DFT (r2SCAN) predicts that In2O6Zn3 (R3m) has a largest linear electro-optic coefficient of 7.04 pm/V, a largest EO figure of merit n³r of 65.1 pm/V and a largest electro-optic n³r normalised to the permittivity along the field of 3.50 pm/V. DFT (r2SCAN) predicts that CoPS (Pca21) has a largest linear electro-optic coefficient of 0.99 pm/V, a largest EO figure of merit n³r of 68.2 pm/V and a largest electro-optic n³r normalised to the permittivity along the field of 3.28 pm/V. DFT (r2SCAN) predicts that niobium oxyphosphate (Pna21) has a largest linear electro-optic coefficient of 2.85 pm/V, a largest EO figure of merit n³r of 21.1 pm/V and a largest electro-optic n³r normalised to the permittivity along the field of 0.44 pm/V. DFT (r2SCAN) predicts that H7LaMg2 (P41212) has a largest linear electro-optic coefficient of 0.27 pm/V, a largest EO figure of merit n³r of 3.52 pm/V and a largest electro-optic n³r normalised to the permittivity along the field of 0.23 pm/V. r²SCAN and r²SCAN+rVV10 predicts that GeS4Sn3 (Pm) has a largest linear electro-optic coefficient of 2.81 pm/V, a largest EO figure of merit n³r of 123 pm/V and a largest electro-optic n³r normalised to the permittivity along the field of 4.54 pm/V. DFT (r2SCAN) predicts that MgZn2BeO4 (I-42m) has a largest linear electro-optic coefficient of 1.82 pm/V, a largest EO figure of merit n³r of 11.9 pm/V and a largest electro-optic n³r normalised to the permittivity along the field of 1.54 pm/V. r²SCAN and r²SCAN+rVV10 gives Ba(PF6)2 (P1) a largest linear electro-optic coefficient of 2.21 pm/V, a largest EO figure of merit n³r of 6.01 pm/V and a largest electro-optic n³r normalised to the permittivity along the field of 1.25 pm/V. DFT (r2SCAN) gives Bi2GeO5 (Cmc21) a largest linear electro-optic coefficient of 9.99 pm/V, a largest EO figure of merit n³r of 110 pm/V and a largest electro-optic n³r normalised to the permittivity along the field of 2.89 pm/V.